DFT results

Compound	Space group	Theory	Remark	Result
K3U2ZrO9	P3m1	r²SCAN+U	-	magnetic moment 1.00 μB/formula unit
beta-quartz-type FePO4	-	hybrid DFT (HSE06)	not the ground state	net moment per formula unit 5.00 μB